DFT results

According to PBE, the cobalt iron aluminum germanide Co₄Fe₂AlGe [P4/nmm] (remark: another spin order may be lower) has a total magnetic moment of 10.79 μB per formula unit. At the r²SCAN level, YBi3(AsO4)4 [P-4] shows a magnetic moment of 0.00 μB per formula unit. According to r²SCAN, ScPt2In [I4/mmm] has a magnetic moment per formula unit of 0.00 μB. According to r²SCAN, the ruthenium niobium oxide RuNbO₄ [C2/m] (remark: the magnetic order is undecided) has a net moment of 0.00 μB/formula unit. According to r2SCAN+rVV10, the copper zinc germanide Cu₆Zn₅Ge [P2/m] has a magnetic moment per formula unit of 0.00 μB. At the HSE06 level, the cesium molybdenum nitride Cs₃Mo₂N₅ [R3̄c] shows a total spin moment per formula unit of 0.00 μB. At the HSE06 level, Cs₂BrCl₅ [R3̄m] shows a total spin moment of 0.00 μB/formula unit. According to PBEsol, the strontium silver arsenide SrAgAs [F4̄3m] has a total spin moment of 0.00 μB per formula unit.